First-principles data

1. α-Cu3V2O8 (P-1), at 600 K: r²SCAN single-grain lattice thermal conductivity κ_l (a axis, 100 nm grain) 2.3 W/m-K, lattice contribution to the thermal conductivity along b within one grain of size 100 nm 1.4 W/m-K, intragranular κ_lat along the c axis (grain size 100 nm) 2.0 W/m-K
2. NaZnF3 (Pnma), holes: HSE06 + spin-orbit coupling Seebeck coefficient at 300 K and a carrier concentration of 1e+18 cm⁻³ 736 uV/K, Seebeck coefficient at 300 K and a carrier concentration of 1e+19 cm⁻³ 537 uV/K, Seebeck coefficient at 300 K and a carrier concentration of 1e+20 cm⁻³ 341 uV/K, Seebeck coefficient at 300 K and a carrier concentration of 1e+21 cm⁻³ 152 uV/K
3. NbPt9Ga2 (P4/mmm): HSEsol N(E) within ~0.4 eV of E_F 0.339 states/eV per atom
4. CuSrSb (P6_3/mmc, no. 194): r2SCAN+rVV10 shortest Cu–Sb bond length 2.59 Å, shortest Sr–Cu bond length 3.40 Å